DFT results

Crystal	Space group	Theory	Result
intermetallic Nb2Mo3W	P3m1	LDA	volume of the conventional unit cell (6 atoms) 95.01 Å³
erlichmanite (OsS2)	-	HSE06+D3	volume of the conventional unit cell 171.1 Å³; number of formula units Z 4
magnesium zinc nitride Mg2ZnN2	I4/mmm	r²SCAN+D3(BJ)-ATM	volume of the conventional unit cell 117.4 Å³; number of formula units Z 2; volume per atom 11.74 Å³
intermetallic Ni2RuPt	P4/mmm	r2SCAN	volume of the conventional unit cell 49.92 Å³; number of atoms in the cell 4
Ni6SiGa	P4/mmm	TM	volume of the conventional unit cell (Z = 1) 85.32 Å³
TiCo2Bi	Fm-3m	PBE	volume of the conventional unit cell (16 atoms) 241.9 Å³; volume per atom 15.12 Å³
bixbyite Al2O3	-	r2SCAN	volume of the conventional unit cell (80 atoms) 701.7 Å³; volume per atom 8.771 Å³
intermetallic CsHgBi3	Cmcm	r²SCAN+rVV10	volume of the conventional unit cell (20 atoms) 731.8 Å³
iron silicide Fe7Si4	P-6m2	PBE	volume of the conventional unit cell (11 atoms) 130.7 Å³; volume per atom 11.88 Å³
Rb2NaRhF6	Fm-3m	PBE	volume of the conventional unit cell (Z = 4) 647.6 Å³
calcium magnesium telluride Ca4MgTe5	Immm	MS-PBEl	volume of the conventional unit cell (20 atoms) 645.5 Å³
rock-salt ScP	-	r2SCAN	volume of the conventional unit cell (Z = 4) 150.4 Å³